Computed values

We ran r2SCAN+D4 on orthorhombic Sb2Se3 (Pnma) and found that its rigidity modulus is 13 GPa and its elastic modulus is 33 GPa.
When AsLa2Ni2P (P-6m2) is calculated with r²SCAN, the principal EFG component Vzz at the La site is -5.43 ×10²¹ V/m², the η of the EFG at La is 0.00, the size of the La NMR quadrupolar coupling CQ is 27.0 MHz, the highest nuclear quadrupole resonance frequency of lanthanum is 5.80 MHz, the principal EFG component Vzz at the As site is -3.39 ×10²¹ V/m² and the η of the EFG at As is 0.00.